First-principles data

* RbPbTlBr6 [P312], +0.75% biaxial strain in the (11-20) plane: TASK theoretical smallest direct gap 2.143 eV
* Mg5CaAs4 [P-3m1], -4.5% equibiaxial strain in (10-10), other strain components zero: MACE-MPA-0 (machine-learned potential) energy relative to the unstrained cell 37.94 meV/atom, mean in-plane stress, positive in tension -6.592 GPa
* HfBa4O6 [R-3c], hole carriers: HSE06 + SOC highest power factor over relaxation time (with a coefficient of at least 100 microvolt per K, 300 K) 4.8 ×10¹⁰ W/(m K² s)
* Ag3Ba [Pmmn]: DFT (r2SCAN) nearest neighbours (Ag–Ag) 2.80 Å, nearest neighbours (Ba–Ag) 3.33 Å
* BaSrMnTe3 [Cmcm]: r²SCAN + SOC magnetic anisotropy constant 0.10 MJ/m³, magnetic anisotropy energy 0.14 meV per magnetic atom
* In2AgLa(010) [Cmcm], outermost layer La, subsurface 2 In: DFT (r2SCAN) outer atoms move out from slab middle (La) -0.12 Å
* AuCu3Pd2 [Cmmm]: DFT (r2SCAN) interband ε2 (0.5 eV) 58, interband ε2 (0.75 eV) 21, interband ε2 (1 eV) 22, interband ε2 (1.25 eV) 24, interband ε2 (1.5 eV) 26, interband ε2 (2 eV) 17
* VCu3Se2S2 [Cmm2]: DFT (r2SCAN) field gradient Vzz (V) 0.73 ×10²¹ V/m², field gradient's asymmetry (V) 0.82, quadrupole coupling size (V) 0.914 MHz, highest NQR line (V) 0.182 MHz, field gradient Vzz (Se) -2.63 ×10²¹ V/m², field gradient's asymmetry (Se) 0.17
* Ir3Te8 [R-3], I substituting for Te (4-fold site), 1 in 32: DFT (PBEsol) density of states within about 0.4 eV of the Fermi level 0.304 states/eV per atom
* monolayer InSe on Ti2CCl2: r²SCAN+rVV10 unrelaxed work of separation 0.207 J/m², spacing 3.441 Å, work function of the contact 4.865 eV, change of vacuum level on adding the sheet 0.061 eV
* CuBaGe2 [R-3m]: DFT (r2SCAN) resistivity times mean free path along worst axis 27.7 ×10⁻¹⁶ Ω m²
* Cs2Mg3NpF12 [R-3m]: r²SCAN+U magnetisation 0.12 T